DFT results

Tl₂Ta₂HP₇O₂₄ (P2₁/m, monoclinic) by r2SCAN => cell volume V (Z = 2) 1031 Å³
Nb₂Ta₂Ti₂C₃ (C2/m, monoclinic) by r2SCAN => unit cell volume 246.5 Å³, number of atoms in the cell 18, volume per atom 13.70 Å³